{"formula": "tetragonal Na2PdH4", "sg": "I4/mmm", "xc": "PBE0", "unit-cell volume [Å³]": 185.1, "number of atoms in the cell": 14}